{"formula": "TaW2Mo2", "sg": "R-3m", "case": "(10-11) surface, 11.2 Å film", "xc": "HSE", "computed Eg [eV]": 0.00}
{"formula": "CaLa₃Pt₂", "sg": "Pmc2₁, orthorhombic", "xc": "r²SCAN", "average atomic basin volume of calcium from Bader analysis [Å^3]": 16.2, "average atomic basin volume of lanthanum from Bader analysis [Å^3]": 25.7, "average atomic basin volume of platinum from Bader analysis [Å^3]": 39.2}
{"formula": "CrFeLi₂O₄", "sg": "P1̄, triclinic", "xc": "r2SCAN+U", "μ0M [T]": 0.33}
{"formula": "YCuAl", "sg": "P-62m", "xc": "r²SCAN", "dω/dP of the highest-frequency phonon [cm-1/GPa]": 5.2, "Gruneisen parameter of the highest phonon mode": 1.61, "min. Grüneisen γ (modes ≥ 50 cm-1)": 1.2, "bulk modulus (K) [GPa]": 88}
{"formula": "Pbcn ditungsten carbide (101)/Pm3̄m Sc₃InN(110) stack", "xc": "r2SCAN+rVV10", "work of separation [J/m²]": 3.80, "shortest film–substrate distance [Å]": 2.21, "work function difference (W₂C minus Sc₃InN) [eV]": 1.41}
{"formula": "Au₄SbSn₂", "sg": "P2₁/m, monoclinic", "xc": "r²SCAN", "dNN(Au–Sb) [Å]": 2.73, "nearest-neighbour Au–Au distance [Å]": 2.80, "dNN(Au–Sn) [Å]": 2.82}
{"formula": "dehydrated dioptase (copper metasilicate)", "case": "at 600 K", "xc": "r²SCAN", "upper cut-off frequency enclosing 50% of the integrated spectral thermal conductivity κ(ω) for 100 nm grains [1/cm]": 63, "upper cut-off frequency enclosing 90% of the integrated spectral thermal conductivity κ(ω) for 100 nm grains [1/cm]": 226}
{"formula": "potassium hexafluoroosmate(V)", "sg": "R3̄, rhombohedral", "case": "recoil-free γ-ray resonance absorption by osmium-189", "xc": "r²SCAN", "Os Mössbauer isomer shift with respect to the ¹⁸⁹Ir source [mm/s]": 0.19}
{"formula": "LaNiIn3", "sg": "I4mm", "xc": "r²SCAN", "C_abs/V of a small sphere in water (400–700 nm) [μm²/μm³]": 15, "C_abs/V of a small sphere in water (700–1350 nm) [μm²/μm³]": 6.2}
{"formula": "B₂NbW", "sg": "Pmc2₁, orthorhombic", "xc": "GGA-PBEsol", "V/N [Å³ per atom]": 10.7}
{"formula": "BPd₆", "sg": "Fddd, orthorhombic", "xc": "r²SCAN", "Pd 4d PDOS per atom integrated over occupied states": 9.3, "band center ε_4d − EF of occupied Pd states [eV]": -2.49, "B 2p PDOS per atom integrated over occupied states": 2.2, "band center ε_2p − EF of occupied B states [eV]": -4.96}
{"formula": "orthorhombic yttrium molybdate", "sg": "Pbcn, orthorhombic", "xc": "r²SCAN", "elastic stiffness constant C44 [GPa]": 25.2, "elastic stiffness constant C55 [GPa]": 11.0, "elastic stiffness constant C66 [GPa]": 11.7}
{"formula": "BeCdGe₂P₄", "sg": "I4̄, tetragonal", "case": "Be_Ge, site 2b at 0 0 0.5", "xc": "r2SCAN with HSE06 band edges", "remark": "further charges may be stable", "no. of unpaired electrons for defect charge -1": 1, "no. of unpaired electrons for defect charge -2": 0.00}
{"formula": "rock salt-type calcium oxide (110)/platinum(001) interface", "xc": "r2SCAN+rVV10 with HSE06 band edges", "Schottky barrier Φn [eV]": 2.68}
{"formula": "CoIr₂Mo", "sg": "Amm2, orthorhombic", "xc": "WC", "magnetization M [μ_B/atom]": 0.14}
{"formula": "Ca2GaRhO5", "sg": "Cmc21", "xc": "r²SCAN", "mh* along a [mₑ]": 4.3, "m*h,∥c [mₑ]": 6.4, "hole effective mass along b [mₑ]": 8.8}
{"formula": "Ge₃MgMn₄", "sg": "P3̄1m, trigonal", "xc": "r²SCAN", "crystallographic density Dx [g/cm^3]": 6.02, "energy above the lowest-energy combination of other phases [meV per atom]": 117, "cohesive energy Ec [eV/atom]": 3.39, "DOS at EF [per eV per atom]": 0.37}
{"formula": "ZrCoP", "sg": "Pnma", "xc": "r2SCAN + spin-orbit coupling", "remark": "The undoped crystal's own electrons and holes change the coefficient by 10 μV/K or more up to 10²¹ per cm³ at 300 K, up to 10²¹ at 600 K and up to 10²¹ at 900 K, and the second set's often at heavier doping and lower temperature too. Those values, of which some even have their sign reversed, hang on the overlap, and on giving electrons and holes the same relaxation time. r2SCAN can close a real gap. HSE06 gives these bands no gap", "thermopower S (undoped, c direction, 300 K) [μV K⁻¹]": -58, "thermopower S (undoped, c direction, 600 K) [μV K⁻¹]": -57, "thermopower S (undoped, c direction, 900 K) [μV K⁻¹]": -56}
{"formula": "AgAu₄Ga₂La", "sg": "R3̄m, rhombohedral", "xc": "r²SCAN", "remark": "metallic, and in good metals electrons carry most of the heat", "bulk modulus divided by modulus of rigidity": 4.03, "speed of longitudinal sound waves [km/s]": 3.24, "transverse sound velocity [km/s]": 1.40, "mean sound velocity vm [km/s]": 1.58, "Debye temp. [K]": 173, "amorphous limit of the lattice thermal conductivity [W m⁻¹ K⁻¹]": 0.45}
{"formula": "CrO₆PuRa₂", "sg": "Fm3̄m, cubic", "xc": "r2SCAN+U", "magnetic moment at the Cr site [Bohr magnetons]": 2.48, "magnetic moment at the Pu site [Bohr magnetons]": -2.67}
{"formula": "Ge₂IrMg₄Ru", "sg": "P6̄m2, hexagonal", "xc": "PBEsol + spin-orbit coupling", "temperature coefficient of resistivity at 300 K [% per K]": 0.36, "77 K resistivity [uOhm cm]": 5.5, "8 nm wire resistivity at 300 K along the best of three axes [uOhm cm]": 32, "current-weighted carrier mean free path ℓ (300 K) [nm]": 5.0, "τ_Drude (300 K) [fs]": 7.2, "Wiedemann–Franz estimate of κe at T = 300 K [W m⁻¹ K⁻¹]": 24}
{"formula": "NiPt₃Si₄Sr₂", "sg": "P4̄m2, tetragonal", "xc": "r²SCAN", "computed Eg [eV]": 0.00}
{"formula": "germanium disulfide", "sg": "P3₁21, trigonal", "case": "+0.75% biaxial strain in the (0001) plane", "xc": "CHGNet 0.3.0 (machine-learned potential)", "lowest optical-branch frequency at the BZ center (negative for an imaginary mode) [1/cm]": 54.68}
{"formula": "BeSb₂Si", "sg": "I4̄2d, tetragonal", "xc": "r²SCAN", "computed minimum direct energy gap [eV]": 1.04}
{"formula": "LaTe₄Tl", "sg": "P4/nbm, tetragonal", "xc": "HSE", "computed Eg [eV]": 0.83}
{"formula": "Cu₂O₅S", "sg": "C2/m, monoclinic", "case": "P_O (site 3 of 4), 1 in 20", "xc": "HSE", "computed widest gap in the density of states around EF [eV]": 1.964, "computed E_gap (HOMO-LUMO) [eV]": 1.964, "total spin magnetic moment of the cell [Bohr magnetons]": 5, "largest atomic spin magnetic moment [Bohr magnetons]": 0.774}
{"formula": "bismuth iridate", "sg": "Fd3̄m, cubic", "case": "(1 0 0) face", "xc": "r2SCAN+rVV10", "vacuum work function [eV]": 4.76}
{"formula": "C₇H₁₃NO₄", "sg": "Pc, monoclinic", "xc": "r2SCAN+rVV10", "effective mass of electrons at an angle of 12° to the crystallographic a axis [mₑ]": 3.3, "me* along b [mₑ]": 4.0, "me* at 12° from the ab-plane normal [mₑ]": 25}
{"formula": "F₂I₄PbRb₂", "sg": "I4/mmm, tetragonal", "xc": "r²SCAN", "harmonic mean of the directional hole effective masses [mₑ]": 0.820}
{"formula": "Al₃GaN₅Sc", "sg": "Imm2, orthorhombic", "xc": "PET-OMat-S (machine-learned potential)", "Voigt–Reuss–Hill shear modulus [GPa]": 88.40, "Hill-averaged Young's modulus [GPa]": 226.5, "νH": 0.281, "aggregate compressional wave velocity VP [km/s]": 8.743, "transverse sound velocity vt of the polycrystalline aggregate [km/s]": 4.825, "ΘD (elastic) [K]": 706.8}
{"formula": "KPS₄Sn", "sg": "P2₁/c, monoclinic", "xc": "r²SCAN", "band-gap shift per unit pressure [meV/GPa]": -314, "computed dE_g/d ln V [eV]": 2.99, "computed volume deformation potential of the minimum direct band gap [eV]": 2.62, "hydrostatic bulk modulus [GPa]": 9.5}
{"formula": "Ag₅Sc", "sg": "C2/m, monoclinic", "case": "spin-orbit: if heavy", "xc": "isotropic Eliashberg theory in r2SCAN", "r2SCAN-based isotropic Migdal–Eliashberg critical temperature corrected for spin-orbit interaction where applicable [K]": 0.0}